YRh2Ga3 intermetallic (#191) by DFT-r2SCAN -> average QTAIM charge of Y 1.68 e, average QTAIM charge of Rh -0.96 e, average QTAIM charge of Ga 0.08 e
YPuCl6 (yttrium plutonium chloride) (#5) by r2SCAN+rVV10 -> electron effective mass 49.00 mₑ
AgCuIrF6 (silver copper iridium fluoride) (#102) by DFT-HSE06 -> largest magnitude of the magnetisation integrated over one Cu-centred atomic sphere 0.82 μB
AlC2Zr3 MAX phase (#194) by DFT-r2SCAN -> F_vib(50 K) 58 meV/atom, F_vib(100 K) 57 meV/atom, F_vib(200 K) 46 meV/atom, F_vib(298 K) 28 meV/atom, F_vib(600 K) -67 meV/atom, F_vib(1000 K) -248 meV/atom
MoCl6 (molybdenum chloride) (#162), at a pressure of 1 GPa by HSE06+D3 -> ΔV/V0 -9.641 %
Ba4HfO6 (R-3c), (01-12) surface, ending in O over 2 Ba, O, O, Ba and O, from the bulk band edges by DFT-r2SCAN -> surface ionization energy 2.85 eV
LaYGa2Al2 intermetallic (#164), (11-20) face, film 8.6 angstroms in thickness by rMS-RPBEl -> work function Φ 3.79 eV
amorphous SiCaON (29.7 at.% Si, 14 at.% Ca, 22.6 at.% O and 33.8 at.% N) by r2SCAN+rVV10 (remark: a learned potential made the glass; this method failed its lab check; its conductivities tend to be low) -> Allen-Feldman thermal conductivity at 600 K 1.21 W/m-K
Ge3Mg2O8 (#12), point defect F_O, 8j position, fractional coordinates 0.11, 0.23, 0.87, at the defect's most favourable allowed chemical potentials by r2SCAN with HSE06 band edges -> formation energy (charge +1, Fermi level at VBM) -2.42 eV, formation energy (charge -1, Fermi level at VBM) 7.17 eV
Cu2Au3Sn (Cmmm) by DFT-PBEsol -> lowest q = 0 optical phonon frequency ν_opt (minus sign if imaginary) 46.38 cm-1
Cs2InTiCl6 (cesium indium titanium chloride) (#71) by r2SCAN+U+rVV10 -> hole effective mass along b 1.6 mₑ, mh* (∥ a) 1.7 mₑ, c-axis hole effective mass 1.8 mₑ
Ir(111) (Fm-3m)/Rh(111) (Fm-3m) stack by r2SCAN+rVV10 -> ideal work of separation 5.68 J/m², closest atomic contact across the interface 2.68 Å, ΔΦ (Ir relative to Rh) 0.407 eV
MgAgAu2Zn2 intermetallic (#164) by DFT-r2SCAN -> EFG Vzz (Zn) 3.20 ×10²¹ V/m², (Vxx − Vyy)/Vzz at the Zn site 0.00, unsigned quadrupole coupling constant (QCC) of Zn 9.45 MHz, highest-frequency Zn NQR line 2.83 MHz
Ba2CdHfO5 (barium cadmium hafnium oxide) (#62) by DFT-r2SCAN -> modulus of elasticity in shear 52 GPa, Young's modulus 134 GPa
V15TlS2 (vanadium thallium sulfide) (#139) by DFT-r2SCAN -> volume per atom 14.7 Å^3/atom
Ba4PtAg3 intermetallic (#25) by DFT-r2SCAN -> theoretical band gap in the presence of spin-orbit coupling 0.00 eV
Au2Co4MgMnN2 (#139) by DFT-r2SCAN -> density ρ 10.33 g/cm³, mean nearest-neighbour distance 2.090 Å, unit-cell parameter a 5.375 Å, cell parameter along the c axis 8.201 Å, average nearest-neighbor distance at the 2-coordinate Co site 1.903 Å
Cu2PtGa (Pmmn) by DFT-r2SCAN -> ΔEf -0.33 eV per atom
RbYMgBr6 (rubidium yttrium magnesium bromide) (#163) by r2SCAN+rVV10 -> unsigned quadrupole coupling constant (QCC) of Br 73.4 MHz, highest-frequency Br NQR line 37.4 MHz
LaCe2O4I (P4/mmm) by r2SCAN+U -> in-plane electron effective mass m*ab 1.5 mₑ, effective electron mass in the c direction 1.3 mₑ
Ag3Au5 (Amm2) by MACE-MPA-0 (machine-learned potential) -> volume per atom 18.0 Å^3/atom
A15 Mo3Si (Pm-3n) by DFT-r2SCAN -> reflectivity for light of wavelength 450 nm 61 %, reflectivity for light of wavelength 550 nm 58 %, reflectivity for light of wavelength 633 nm 59 %, reflectivity for light of wavelength 650 nm 59 %
cesium tantalate (#65) by DFT-HSE06 -> theoretical bandgap energy 3.40 eV
Co5Ni (Amm2) by DFT-r2SCAN -> modulus of elasticity in shear 90.5 GPa, Young's modulus 240 GPa, Poisson ratio 0.32, density ρ 9.22 g/cm³, bulk modulus B 227 GPa, universal anisotropy 0.52
Ru5Ni3 intermetallic (#187), (11-20) face, film 5.3 angstroms in thickness by GAM -> theoretical bandgap energy 0.00 eV
amorphous Si0.571N0.429:H (30 at.% H, 2.287 g/cm3) by r2SCAN with HSE06's shift (remark: a learned potential made the glass; this method failed a lab check: refractive index) -> n at 633 nm 2.354
W(111) (Im-3m)/BaO2H2(10-1) (P21/c) stack by r2SCAN+rVV10 with HSE06 band edges (remark: this method failed a lab check: a barrier's change between two metals on one substrate) -> Ec − EF at the interface 2.28 eV, EF − Ev at the interface 4.20 eV
cesium tetrafluoroaluminate (#140) by DFT-r2SCAN -> energy above the convex hull 8 meV/atom, cohesive energy (E_coh) 4.94 eV per atom, density ρ 4.20 g/cm³
V4Cr2Ga3N3 (vanadium chromium gallium nitride) (#15) by DFT-r2SCAN -> volume per atom 11.7 Å^3/atom
RuPt5 (P4/mmm), (101) surface, 8.0 Å film by DFT-r2SCAN -> mean nearest-neighbour distance 2.651 Å, film thickness t from the outermost nuclear positions 6.931 Å, shortest nearest-neighbor distance 2.617 Å
La10In3Sn3 (P-62m) by DFT-r2SCAN -> density of states at the Fermi energy 0.67 per eV per atom
Ba3Cu2Cd2Sb4 (barium copper cadmium antimonide) (#164) by r2SCAN+rVV10 -> Ba 5p electron count per atom (filled states) 6.0, band center ε_5p − E_VBM of occupied Ba states -13.96 eV, Cu 3d electron count per atom (filled states) 9.9, band center ε_3d − E_VBM of occupied Cu states -2.84 eV, Cd 4d electron count per atom (filled states) 10, band center ε_4d − E_VBM of occupied Cd states -9.35 eV